According to r²SCAN, orthorhombic Mg-Pd-Au compound MgPd2Au8 [Immm] has a minimum Pd–Au interatomic distance of 2.74 angstrom, a minimum Mg–Au interatomic distance of 2.77 angstrom and a shortest Au–Au bond length of 2.86 angstrom. According to r2SCAN+U, rhombohedral MgMn2B2O6 [R-3] has a minimum B–O interatomic distance of 1.38 angstrom, a minimum Mg–O interatomic distance of 2.09 angstrom and a minimum Mn–O interatomic distance of 2.10 angstrom. At the r²SCAN level, hexagonal Mg-Ag-Au compound Mg10Ag3Au3 [P-62m] shows a minimum Mg–Au interatomic distance of 2.75 angstrom, a shortest Mg–Mg bond length of 2.75 angstrom and a minimum Mg–Ag interatomic distance of 2.78 angstrom. At the r2SCAN+rVV10 level, triclinic C18H15FN2O2 [P-1] shows a minimum C–H interatomic distance of 1.08 angstrom, a minimum C–O interatomic distance of 1.22 angstrom, a shortest N–N bond length of 1.33 angstrom, a minimum C–N interatomic distance of 1.35 angstrom, a minimum C–F interatomic distance of 1.36 angstrom and a shortest C–C bond length of 1.38 angstrom. At the r2SCAN+rVV10 level, monoclinic TaTeSe [P21/m] shows a minimum Ta–Se interatomic distance of 2.58 angstrom and a minimum Ta–Te interatomic distance of 2.80 angstrom. At the r²SCAN level, TlPt2S3 [P-3m1] shows a minimum Pt–S interatomic distance of 2.35 angstrom and a minimum Tl–Pt interatomic distance of 3.07 angstrom. According to r²SCAN, orthorhombic Mn-Co compound MnCo [Imma] has a shortest Co–Co bond length of 2.38 angstrom and a minimum Mn–Co interatomic distance of 2.51 angstrom. According to r2SCAN+rVV10, monoclinic C9H9F3N2O3S [P21] has a minimum C–S interatomic distance of 1.80 angstrom. According to r²SCAN, Ca4PdAu2 [R-3m] has a minimum Ca–Au interatomic distance of 3.07 angstrom and a minimum Ca–Pd interatomic distance of 3.07 angstrom. According to r2SCAN+rVV10, tetragonal cesium rubidium niobium telluride CsRb2NbTe4 [I-42m] has a minimum Nb–Te interatomic distance of 2.63 angstrom, a minimum Rb–Te interatomic distance of 3.56 angstrom and a minimum Cs–Te interatomic distance of 3.72 angstrom. At the r2SCAN+rVV10 level, monoclinic cesium rubidium mercury chloride CsRbHg2Cl6 [C2/c] shows a minimum Hg–Cl interatomic distance of 2.47 angstrom, a minimum Rb–Cl interatomic distance of 3.35 angstrom and a minimum Cs–Cl interatomic distance of 3.40 angstrom. According to r²SCAN, tetragonal Mg-Zr-Au compound Mg5ZrAu4 [P4/mmm] has a minimum Mg–Au interatomic distance of 2.80 angstrom and a minimum Mg–Zr interatomic distance of 3.21 angstrom. At the r²SCAN level, rhombohedral La-Y-Zr compound LaY2Zr [R3m] shows a minimum Y–Zr interatomic distance of 3.32 angstrom and a shortest La–La bond length of 3.54 angstrom. At the r²SCAN level, orthorhombic La-Y-Al compound La2YAl2 [Immm] shows a shortest Al–Al bond length of 2.73 angstrom, a shortest La–La bond length of 3.12 angstrom and a minimum Y–Al interatomic distance of 3.31 angstrom. At the r²SCAN level, monoclinic scandium sulfide Sc5S6 [C2/m] shows a minimum Sc–S interatomic distance of 2.57 angstrom. According to r²SCAN, cubic Hf-Ni-Cu compound HfNi4Cu [F-43m] has a shortest Ni–Ni bond length of 2.33 angstrom, a minimum Hf–Ni interatomic distance of 2.75 angstrom and a minimum Ni–Cu interatomic distance of 2.75 angstrom. At the r²SCAN level, orthorhombic Ta-Ni-Al compound TaNiAl [Imma] shows a shortest Ni–Ni bond length of 2.43 angstrom, a minimum Ni–Al interatomic distance of 2.44 angstrom and a minimum Ta–Ni interatomic distance of 2.84 angstrom. At the r2SCAN+rVV10 level, rhombohedral barium bismuth iodide Ba2BiI [R-3m] shows a minimum Ba–Bi interatomic distance of 3.46 angstrom and a minimum Ba–I interatomic distance of 3.72 angstrom. According to r2SCAN+rVV10, monoclinic rubidium barium tin phosphide Rb4Ba2SnP4 [Cc] has a minimum Sn–P interatomic distance of 2.53 angstrom, a minimum Ba–P interatomic distance of 3.21 angstrom and a minimum Rb–P interatomic distance of 3.30 angstrom. According to r2SCAN+rVV10, monoclinic thallium gallium chloride TlGaCl4 [P21/m] has a minimum Ga–Cl interatomic distance of 2.18 angstrom and a minimum Tl–Cl interatomic distance of 3.23 angstrom. According to r2SCAN+rVV10, rhombohedral LaCaPTe [R3m] has a minimum La–P interatomic distance of 2.94 angstrom, a minimum Ca–P interatomic distance of 3.01 angstrom and a minimum Ca–Te interatomic distance of 3.18 angstrom. At the r2SCAN+U level, monoclinic strontium copper neptunium oxide Sr2CuNpO6 [C2/m] shows a minimum Cu–O interatomic distance of 1.97 angstrom, a minimum Np–O interatomic distance of 1.98 angstrom and a minimum Sr–O interatomic distance of 2.49 angstrom. According to r2SCAN+rVV10, tetragonal copper cadmium gallium telluride CuCd2GaTe4 [I-42m] has a minimum Cu–Te interatomic distance of 2.59 angstrom, a minimum Ga–Te interatomic distance of 2.65 angstrom and a minimum Cd–Te interatomic distance of 2.80 angstrom. According to r²SCAN, monoclinic La-Pt-Zn compound La3Pt2Zn4 [C2/m] has a shortest Zn–Zn bond length of 2.56 angstrom, a minimum Pt–Zn interatomic distance of 2.60 angstrom, a minimum La–Pt interatomic distance of 3.13 angstrom and a minimum La–Zn interatomic distance of 3.15 angstrom. At the r²SCAN level, tetragonal FeBON [P4/nmm] shows a minimum B–N interatomic distance of 1.46 angstrom, a minimum B–O interatomic distance of 1.73 angstrom and a minimum Fe–N interatomic distance of 1.95 angstrom. At the r²SCAN level, La5CrPb3 [P-62m] shows a shortest Cr–Cr bond length of 2.59 angstrom, a minimum La–Cr interatomic distance of 3.18 angstrom, a shortest La–La bond length of 3.25 angstrom and a minimum La–Pb interatomic distance of 3.28 angstrom. At the r2SCAN+rVV10 level, tetragonal cesium calcium bromide Cs2CaBr4 [I4/mmm] shows a minimum Ca–Br interatomic distance of 2.81 angstrom and a minimum Cs–Br interatomic distance of 3.54 angstrom. At the r²SCAN level, filled skutterudite Os4LaAs12 shows a minimum Os–As interatomic distance of 2.46 angstrom and a minimum La–As interatomic distance of 3.25 angstrom. At the r²SCAN level, ThTc2 [P63/mmc] shows a shortest Tc–Tc bond length of 2.57 angstrom and a minimum Th–Tc interatomic distance of 3.09 angstrom. According to r²SCAN, SrIr3Si2 [Imma] has a minimum Ir–Si interatomic distance of 2.42 angstrom and a minimum Sr–Si interatomic distance of 3.18 angstrom. At the r²SCAN level, orthorhombic nickel iridium selenide Ni2IrSe4 [Imma] shows a minimum Ni–Se interatomic distance of 2.31 angstrom and a minimum Ir–Se interatomic distance of 2.47 angstrom. At the r²SCAN level, tetragonal terbium palladium silicide TbPd2Si2 [I4/mmm] shows a shortest Si–Si bond length of 2.32 angstrom, a minimum Pd–Si interatomic distance of 2.45 angstrom and a minimum Tb–Si interatomic distance of 3.15 angstrom.